First-principles data

formula & symmetry & theory & remark & result \\
\hline
Cu₄SnGeS₆ & Cm, No. 8 & HSE06 & - & cell volume V 467.7 Å³; number of formula units Z 2; volume per atom 19.49 Å³ \\
KAlSe₂ (potassium aluminum selenide) & I4̄2d, No. 122 & PET-OMAD-S (machine-learned potential) & - & cell volume V 450.5 Å³; number of formula units Z 4; volume per atom 28.16 Å³ \\
zinc-blende magnesium selenide & - & r²SCAN & - & cell volume V 209.4 Å³; number of atoms in the cell 8; volume per atom 26.18 Å³ \\
YScSn intermetallic & P4/nmm, No. 129 & mBEEF & - & cell volume V 157.9 Å³; number of formula units Z 2; volume per atom 26.32 Å³ \\
Mn₃FeAl₄ intermetallic & P4/mmm, No. 123 & HSE03 & doubtful: it relaxed to a cell whose proportions differ from the given one's by over 8% & cell volume V (Z = 1) 118.9 Å³ \\
CsLi₂TeBr & I4mm, No. 107 & LDA & - & cell volume V (10 atoms) 280.5 Å³ \\
InGa₅P₆ (indium gallium phosphide) & Pmm2, No. 25 & r²SCAN & - & cell volume V 253.2 Å³; number of atoms in the cell 12 \\
beta′-AgZn & Pm-3m & LDA & - & cell volume V (Z = 1) 28.96 Å³ \\
NbPdGa & P63/mmc & r²SCAN & - & cell volume V 94.02 Å³; number of atoms in the cell 6 \\
Zn₂FeSi (zinc iron silicide) & Fm3̄m, No. 225 & PBE & not the ground state & cell volume V 222.4 Å³; number of formula units Z 4 \\
Ni₂BeSi₂ (nickel beryllium silicide) & P3̄m1, No. 164 & r²SCAN & - & cell volume V (Z = 1) 56.00 Å³ \\
NaRhSSe & R3m, No. 160 & PBEsol & - & cell volume V (hexagonal axes) 227.5 Å³; number of atoms in the cell 12 \\
ScNb₂O₆ (scandium niobium oxide) & P2₁/c, No. 14 & r²SCAN & - & cell volume V (36 atoms) 429.5 Å³ \\
Mg₃Hg₂ZnTe₆ (magnesium mercury zinc telluride) & Cm, No. 8 & PBEsol & - & cell volume V (Z = 2) 785.5 Å³ \\
InGaTeSe & Ima2, No. 46 & MACE-MPA-0 (machine-learned potential) & - & cell volume V 472.3 Å³; number of formula units Z 4 \\
MnCoP6 & C2/m & r²SCAN & - & cell volume V 479.7 Å³; number of formula units Z 4 \\
LiKMoO4 & I-4 & r²SCAN & - & cell volume V (14 atoms) 263.8 Å³ \\
Ni₂CrS₄ (nickel chromium sulfide) & Imma, No. 74 & r²SCAN & - & cell volume V (28 atoms) 445.8 Å³; volume per atom 15.92 Å³ \\
CsBr₂Cl₄ & I4̄2d, No. 122 & r2SCAN+rVV10 & - & cell volume V 894.9 Å³; number of atoms in the cell 28; volume per atom 31.96 Å³ \\
zinc-blende ZnSe & F-43m & PBEsol+D3(BJ)+SOC & - & cell volume V 174.1 Å³; number of formula units Z 4; volume per atom 21.76 Å³ \\
Al2S2Te & I41md & HSE06 & - & cell volume V (Z = 4) 513.6 Å³ \\
B1 tantalum monocarbide & - & PBE & - & cell volume V 89.82 Å³; number of formula units Z 4; volume per atom 11.23 Å³ \\
K₂SrBr₃Cl & C2, No. 5 & r²SCAN & - & cell volume V (28 atoms) 876.4 Å³ \\
Sr₂Si₂As₃P & C2, No. 5 & HISS & - & cell volume V 395.2 Å³; number of formula units Z 2 \\
MnCoF₄ (manganese cobalt fluoride) & Cmmm, No. 65 & MACE-MPA-0 (machine-learned potential) & - & cell volume V (Z = 2) 159.8 Å³ \\
Mg₃Ru intermetallic & P6₃/mmc, No. 194 & LDA & - & cell volume V (8 atoms) 132.7 Å³ \\
Ti₁₅Sn₄MoO₄₀ (titanium tin molybdenum oxide) & P1, No. 1 & r2SCANh & - & cell volume V 643.8 Å³; number of formula units Z 1; volume per atom 10.73 Å³ \\
BaMnSb₂ (barium manganese antimonide) & P4/nmm, No. 129 & LDA & - & cell volume V 220.8 Å³; number of atoms in the cell 8 \\
Ag₂ZnGeSSe₃ & Cm, No. 8 & HSE06 & - & cell volume V 387.2 Å³; number of formula units Z 2 \\
Cs4PbCl6 & R-3c & PET-OMAD-S (machine-learned potential) & - & cell volume V (hexagonal axes, 66 atoms) 2426 Å³ \\
Ti₂ZnAl₃ intermetallic & Cmmm, No. 65 & r²SCAN & - & cell volume V 185.6 Å³; number of atoms in the cell 12; volume per atom 15.47 Å³ \\
MoSiC₂ & P6₃mc, No. 186 & PBE & - & cell volume V 93.90 Å³; number of atoms in the cell 8 \\